Simulation summary

compound; space group; functional; remark; result
Ba4In3GaBi4; P3m1; DFT (PBEsol); -; "unit-cell volume 422.4 Å³; number of atoms in the cell 12"
BiTaO2Se2; Pm; MACE-MPA-0 (machine-learned potential); doubtful: it relaxed to a cell whose proportions differ from the given one's by over 8%; "unit-cell volume (Z = 1) 135.4 Å³; volume per atom 22.57 Å³"
Ag2CdSiS4; I-42m; DFT (r2SCAN); -; "unit-cell volume 356.3 Å³; number of atoms in the cell 16"
InGaSbN; P4/nmm; PET-MAD-S 1.6 (machine-learned potential); doubtful: it relaxed to a cell whose proportions differ from the given one's by over 8%; "unit-cell volume (Z = 2) 156.4 Å³; volume per atom 19.56 Å³"
AlP3; R-3m; PET-OMAD-S (machine-learned potential); -; "unit-cell volume (hexagonal axes) 393.0 Å³; number of atoms in the cell 24; volume per atom 16.37 Å³"
HgBe3S2Se2; P3m1; SevenNet-0 (machine-learned potential); -; "unit-cell volume 150.2 Å³; number of formula units Z 1"
Re2MoO9; Cmmm; PW91; -; "unit-cell volume 362.5 Å³; number of formula units Z 2"
FeB4; Pnnm; DFT (PBE); -; unit-cell volume (Z = 2) 71.76 Å³
NbTiO4; I-4m2; DFT (r2SCAN); -; "unit-cell volume 148.5 Å³; number of atoms in the cell 12"
VO2F·H2O; Pc; r2SCAN+rVV10; -; "unit-cell volume 131.9 Å³; number of atoms in the cell 14; volume per atom 9.420 Å³"
Cs2KMoCl6; Fm-3m; DFT (PBEsol); -; "unit-cell volume 1229 Å³; number of atoms in the cell 40; volume per atom 30.73 Å³"
MgFe2O4; Imma; LAK; -; unit-cell volume (Z = 4) 296.5 Å³
Hf2Nb5Ag; P4/mmm; DFT (r2SCAN); -; unit-cell volume (Z = 1) 151.0 Å³
TiCoSn; P-62m; DFT (PBEsol); -; "unit-cell volume (Z = 3) 137.7 Å³; volume per atom 15.30 Å³"
Na2Se5; C2/m; hybrid DFT (HSE06); -; "unit-cell volume 353.4 Å³; number of formula units Z 2; volume per atom 25.24 Å³"
ZrRh2Zn; Fm-3m; AM05; -; "unit-cell volume (Z = 4) 241.1 Å³; volume per atom 15.07 Å³"
Al4PAs3; Pmm2; DFT-LDA; -; unit-cell volume (8 atoms) 174.1 Å³
Fe3Al8; C2/c; r2SCAN+rVV10; -; unit-cell volume (44 atoms) 590.5 Å³
In5AlP4As2; P3m1; rVV10; -; "unit-cell volume (Z = 1) 321.0 Å³; volume per atom 26.75 Å³"
A15 Cr3Ir; -; r2SCAN+D4; -; unit-cell volume (8 atoms) 103.7 Å³
Ba2Au4ZnGe3; P-4m2; DFT (r2SCAN); -; unit-cell volume (Z = 1) 226.1 Å³
Cd3Be2STe4; Cm; r2SCAN+D3(BJ); -; "unit-cell volume 542.2 Å³; number of atoms in the cell 20; volume per atom 27.11 Å³"
In2PAs; Cm; DFT (PBE); -; unit-cell volume (24 atoms) 677.9 Å³
YScZn2; P4/mmm; DFT (PBEsol); -; "unit-cell volume 79.43 Å³; number of formula units Z 1; volume per atom 19.86 Å³"